## Cd3TeSe2 [Fdd2, No. 43]
r2SCAN+rVV10 results
total spin moment: 0.00 μB/formula unit

## Ba2AgO2Cl [R-3m, No. 166]
GGA-PBE results
total spin moment: 0.00 μB/formula unit

## SnAlIn [P-3m1, No. 164]
r2SCAN meta-GGA results
total spin moment: 0.00 μB/formula unit

## MnCr2PbSe6 [R3]
r2SCAN meta-GGA results
remark: another spin order may be lower
total spin moment: 9.03 μB/formula unit

## InNi4Zr [F-43m, No. 216]
r2SCAN meta-GGA results
total spin moment: 0.23 μB/formula unit

## WAg2Ba2Te5 [P-3, No. 147]
r2SCAN meta-GGA results
total spin moment: 0.00 μB/formula unit

## Ga4Ni3 [R-3m, No. 166]
r2SCAN meta-GGA results
total spin moment: 0.00 μB/formula unit

## Au6RhLi4Ge6 [Im-3m, No. 229]
GGA-PBEsol results
total spin moment: 0.00 μB/formula unit